DFT results

Sc₂Zr₃S₉ (C2/m) was studied in DFT-r2SCAN, where its net moment equals 0.00 μB/formula unit.
Na₂TeO₄ (Imma) was studied in DFT-r2SCAN, where its net moment equals 0.00 μB/formula unit.